DFT results

Formula & Space group & Theory & Remark & Result \\
\hline
tetragonal Zn$_4$CdO$_5$ & I$\bar{4}$m2 & HSE06 hybrid DFT & - & calculated band gap 1.9 eV \\
monoclinic NpTmTl$_2$Se$_4$ & P2/m & r²SCAN+rVV10 & 4f levels left out & energy above hull (E$_{hull}$) 7 meV per atom; density 8.13 g cm⁻³; total magnetic moment without the 4f contribution 0.00 μB per formula unit \\